Simulation summary

crystal; space group; method; remark; result
Ti₅VSn₂O₂; Amm2; r2SCAN meta-GGA; -; "unit cell volume 294.5 Å³; number of formula units Z 2"
Ta₂Mn₄GeSi; P4/mmm; BEEF-vdW; doubtful; "cell volume V 105.0 Å³; number of formula units Z 1; volume per atom 13.13 Å³"
Li2Al2Si3GeO12; P1; rigid-ion Morse (force field); -; "conventional cell volume 200.8 Å³; number of atoms in the cell 20"
Ba₂ScO₃; Immm; r2SCAN meta-GGA; -; "cell volume 221.5 Å³; number of formula units Z 2"
TaWO₄; P-42₁m; r2SCAN meta-GGA; -; volume of the unit cell (12 atoms) 137.5 Å³
Sr₂ZnSbBi; Pmmn; PET-OMAD-S+D3(BJ) (machine-learned potential); -; "unit cell volume 300.0 Å³; number of formula units Z 2"
tungsten oxytetrafluoride; P-1; revPBE; it relaxed far from the starting structure; unit cell volume (Z = 4) 679.9 Å³
GaAl₂NAs₂; P3m1; PET-OMAD-S (machine-learned potential); -; volume of the unit cell (Z = 1) 109.4 Å³
PrCd₂Sb; P4/mmm; r2SCAN+rVV10; -; "unit cell volume 102.5 Å³; number of atoms in the cell 4"
Sc₂InYN₄; Cmmm; DFT-LDA; -; "volume of the conventional unit cell 192.5 Å³; number of formula units Z 2; volume per atom 12.03 Å³"
Co₃NiSb₁₂; R-3; r2SCAN meta-GGA; -; "unit cell volume (hexagonal axes, 48 atoms) 1127 Å³; volume per atom 23.48 Å³"
SrLaPd₄As₄; Cmmm; PET-OMAD-S (machine-learned potential); -; "volume of the unit cell (20 atoms) 384.9 Å³; volume per atom 19.25 Å³"
ErPt₂Ga; P6₃/mmc; r2SCAN meta-GGA; -; "cell volume 145.9 Å³; number of atoms in the cell 8"
Ba2SrPbPt2O6; Cm; DFT (PBEsol); -; "conventional cell volume 389.2 Å³; number of atoms in the cell 24"
Ba₂Mg(BO₃)₂; R-3m; r2SCAN meta-GGA; -; "cell volume V (hexagonal axes) 410.8 Å³; number of atoms in the cell 33; volume per atom 12.45 Å³"
CaAsF; Cmcm; SevenNet-l3i5 (machine-learned potential); doubtful: it relaxed to a cell whose proportions differ from the given one's by over 8%; "unit-cell volume (Z = 4) 217.5 Å³; volume per atom 18.12 Å³"
ZnSiN2; I-42d; PET-OMat-S+D3(BJ) (machine-learned potential); -; conventional cell volume (16 atoms) 164.6 Å³
MgCd₂S₃; Cmc2₁; r2SCAN meta-GGA; -; volume of the conventional unit cell (24 atoms) 586.3 Å³
YCuMnGe₂; I-4m2; HSE06 hybrid DFT; doubtful; "unit cell volume 179.5 Å³; number of atoms in the cell 10"
Cs₂H₂STe; Pm; r2SCAN meta-GGA; -; unit cell volume (6 atoms) 218.3 Å³
YBiCo2Se5; P21/m; r2SCAN+rVV10; -; "volume of the unit cell 903.6 Å³; number of atoms in the cell 36; volume per atom 25.10 Å³"
K2BaCu3As3; R-3c; r2SCAN+rVV10; -; unit cell volume (hexagonal axes, Z = 6) 1306 Å³
Ag₂Pd₃Zn; P4/mmm; r2SCAN meta-GGA; -; unit-cell volume (Z = 1) 92.08 Å³
Pb2CdI6; P-31m; rVV10; -; "unit cell volume 369.4 Å³; number of atoms in the cell 9"
Rh₂CoAl₃; P4/mmm; MS0; -; unit cell volume (Z = 1) 75.57 Å³
H₈TiP₂F₆; P-3m1; SevenNet-l3i5+D3(BJ) (machine-learned potential); -; volume of the unit cell (17 atoms) 173.9 Å³
tellurium-I; -; MS2; -; "cell volume 97.26 Å³; number of atoms in the cell 3; volume per atom 32.42 Å³"
MoSeTe; P-3m1; PBE+D3(BJ); -; "conventional cell volume 130.7 Å³; number of formula units Z 2"
Ca₁₂Cr₁₁TaO₄₈; C222; r2SCANh; -; volume of the conventional unit cell (144 atoms) 1974 Å³
Ti₄Co₃; R-3; PET-OMat-S (machine-learned potential); -; "cell volume (hexagonal axes) 571.2 Å³; number of atoms in the cell 42"
TiZrTaSe₆; P3m1; BEEF-vdW; -; "unit cell volume (Z = 1) 225.8 Å³; volume per atom 25.09 Å³"
CdHgZn₂S₄; I-4; DFT (PBEsol); -; "unit cell volume 350.1 Å³; number of atoms in the cell 16; volume per atom 21.88 Å³"